Computed values

| Compound | Space group | Theory | Volume of the conventional unit cell (8 atoms) [Å³] |
|---|---|---|---|
| InGa2AuAs4 | #25 | MACE-MPA-0 (machine-learned potential) | 205.1 |